tetragonal In4AlSb5 (I-4m2), sheared by +1.5% between the [110] and [001] axes | HISS | computed bandgap energy: 1.0 eV
rhombohedral LiYTe2 (R-3m) | hybrid DFT (HSE06) | computed bandgap energy: 1.5 eV
rhombohedral KSbSeTe (R3m) | hybrid DFT (HSE06) | computed bandgap energy: 1.3 eV
triclinic Pr2MoB2O9 (P-1) | hybrid DFT (HSE06) (remark: 4f levels left out) | computed bandgap energy: 4.6 eV